Computed values

r²SCAN gives tetragonal HfGeO4 (hafnium germanate) [I41/amd] a Hf 5d electron count per atom (filled states) of 1.6, a hafnium 5d band centre (filled states only, valence band top at zero) of -3.03 eV, a Ge 4s electron count per atom (filled states) of 0.5, a germanium 4s band centre (filled states only, valence band top at zero) of -6.67 eV, a Ge 4p electron count per atom (filled states) of 0.9 and a germanium 4p band centre (filled states only, valence band top at zero) of -3.76 eV. r2SCAN+rVV10 gives monoclinic AlBiS3 [P21/c] (300 K) a third-order force as a percentage of the second-order force for classical thermal displacements of 17, a four-phonon scattering as a percentage of all scattering of heat-carrying phonons of 7 and a 100 × κC/(κP + κC) of 11. r²SCAN gives orthorhombic B4Fe5La2 [Fmmm] an elastic modulus c11 of 272 GPa, an elastic modulus c12 of 97.8 GPa, an elastic modulus c13 of 80.5 GPa, an elastic modulus c22 of 201 GPa, an elastic modulus c23 of 97.4 GPa and an elastic modulus c33 of 250 GPa. HSE06 gives tetragonal InNiSn [P42/mmc] a lowest q = 0 optical phonon frequency ν_opt (minus sign if imaginary) of 28.33 cm-1. r2SCAN+rVV10 with HSE06 band edges gives a strontium atom occupying a silver lattice site (Sr(Ag)) in monoclinic AgInSeTe [Cc] (under the most favorable growth conditions for the defect) a midgap formation energy of 1.49 eV. r²SCAN predicts that tetragonal CoNbRh2 [P4/mmm] has a Nb 4d electron count per atom (filled states) of 4.1, an occupied Nb 4d band center relative to the Fermi level of -3.35 eV, a Co 3d electron count per atom (filled states) of 7.7, an occupied Co 3d band center relative to the Fermi level of -2.37 eV, a Rh 4d electron count per atom (filled states) of 8.3 and an occupied Rh 4d band center relative to the Fermi level of -3.16 eV. r²SCAN predicts that TiV8 [I4/mmm] has a CIELAB lightness L* of 81, a CIE a* of -1, a CIE b* of 1 and a chroma in the CIE L*a*b* colour space of 1. r²SCAN gives tetragonal InMg2Sn [P4/mmm] an In 5s PDOS at EF (states/eV/In atom) of 0.14, an In 5p PDOS at EF (states/eV/In atom) of 0.37, a Sn 5s PDOS at EF (states/eV/Sn atom) of 0.069 and a Sn 5p PDOS at EF (states/eV/Sn atom) of 0.44. r²SCAN gives tetragonal InNi2Ti2 [P42/mnm] a CIELAB lightness L* of 81, a CIE a* of 2, a CIE b* of 3 and a chroma in the CIE L*a*b* colour space of 3. HSE06 predicts that a neutral zinc-on-tin antisite (Zn(Sn)) (site 2 of 4) in a sheet of MgO6Sn4Zn (36-atom cell, chemical potentials of the pure elements) has an energy of formation of 0.07 eV. rSCAN gives YbNi2As2 [I4/mmm] (+2% biaxial strain in the (100) plane) a density of states within about 0.2 eV of the Fermi energy of 0.506 states/eV per atom. LDA gives triclinic La5O12Sc2Y [P1] (remark: doubtful: it includes the strain energy of another functional's geometry) a ΔH_mix relative to Y3ScO6 (R-3) and La3ScO6 (R-3) of 7.466 meV/atom. r²SCAN gives ScPd6Sb [P4/mmm] (remark: metallic, and in good metals electrons carry most of the heat) an electron thermal conductivity ke at 300 K (WF law) of 21 W/(m K), a ratio of bulk to shear moduli (K/G) of 2.82, a longitudinal speed of sound of 4.77 km s⁻¹, a transverse elastic wave velocity vt of 2.34 km s⁻¹, an average sound velocity of 2.63 km s⁻¹, a Debye temperature of 311 K and a κL,min of 0.83 W/(m K). r2SCAN+rVV10 with HSE06 band edges gives monolayer GeH stacked on monolayer MoSSe a conduction band step from MoSSe to GeH of 0.488 eV. r2SCAN+rVV10 predicts that rhombohedral AgBiTe2 (silver bismuth telluride) [R-3m] has an average Ag Bader charge of 0.24 e, an average Bi Bader charge of 0.76 e and an average Te Bader charge of -0.50 e. r2SCAN+rVV10 with HSE06 band edges predicts that Cu2SiSe3 (010) covered by WC (10-11) (remark: this method failed a lab check: a barrier's change between two metals on one substrate) has an n-type Schottky barrier of 0.802 eV and a p-type Schottky barrier of 0.611 eV. r2SCAN+rVV10 predicts that TmMg (110) on top of Ga2Te5 (121) has a shortest nearest-neighbour distance across the interface of 2.60 Å and an interface dipole of -1.08 eV. r²SCAN gives the (12-32) facet of rhombohedral CuLa2Rh3 [R-3m] a surface energy per unit area of 1.34 J m-2. r²SCAN gives orthorhombic copper germanium selenide a F_vib(50 K) of 27 meV/atom, a F_vib(100 K) of 22 meV/atom, a F_vib(200 K) of -1 meV/atom, a F_vib(298 K) of -34 meV/atom, a F_vib(600 K) of -180 meV/atom and a F_vib(1000 K) of -434 meV/atom. r2SCAN+DMFT at 600 K with U = 7.5 eV gives cubic double perovskite Ba2CaO6Os (u: 7.5, double counting: following, kelvin: 600) a spectral weight on magnetic ions normalised to the total at the poorer edge of the DMFT energy gap, assigned 0 if there is no gap or a broad band sets it of 0.00 %. r²SCAN gives orthorhombic BaCuO7Te2 [Ama2] an electric field gradient (EFG) Vzz at barium nuclei of -9.99 ×10²¹ V/m², an asymmetry parameter η of the Ba EFG tensor of 0.78, a magnitude of the Ba quadrupole coupling constant of 57.0 MHz, a highest Ba NQR frequency of 31.3 MHz, an electric field gradient (EFG) Vzz at copper nuclei of -11.2 ×10²¹ V/m² and an asymmetry parameter η of the Cu EFG tensor of 0.08. r2SCAN with spin–orbit coupling gives electrons in Hg(NH2)Cl [Pmma] a Seebeck coefficient S at T = 600 K and doping concentration 1e+18 cm⁻³ of -517 μV K⁻¹, a Seebeck coefficient S at T = 600 K and doping concentration 1e+19 cm⁻³ of -320 μV K⁻¹ and a Seebeck coefficient S at T = 600 K and doping concentration 1e+20 cm⁻³ of -140 μV K⁻¹. rSCAN predicts that rhombohedral H2HfTe [R-3m] has a theoretical bandgap energy of 0.24 eV. r²SCAN gives orthorhombic Ag2EuS4Si [I222] an energy above hull (E_hull) of 0.0 meV/atom, a crystal binding energy relative to isolated atoms of 4.05 eV per atom and a crystallographic density Dx of 5.03 g/cm³.